SrGa2O4 (strontium gallate) [P21/c], temperature: 600 K by r²SCAN → cubic anharmonicity of the forces at classical thermal amplitudes as a percentage of the harmonic term 24, Γ_4ph as a percentage of Γ_total for heat-carrying phonons 28, coherences' conductivity κC as a percentage of total lattice thermal conductivity 60
Ca4SbPO [I4mm], temperature: 300 K by r²SCAN → cubic anharmonicity of the forces at classical thermal amplitudes as a percentage of the harmonic term 16, Γ_4ph as a percentage of Γ_total for heat-carrying phonons 14, coherences' conductivity κC as a percentage of total lattice thermal conductivity 8